Computed values

tetragonal BaRuZnGa2 (space group P4/mmm, no. 123); DFT-r2SCAN; unscreened plasma energy of the conduction electrons 3.28 eV; lowest bare plasma energy over all polarisations 3.14 eV; lowest plasmon energy 0.86 eV; threshold photon energy ħω_ib for interband absorption 0.88 eV; width of the transparent region above the plasmon frequency 0.02 eV; αs (opaque sample) 61 %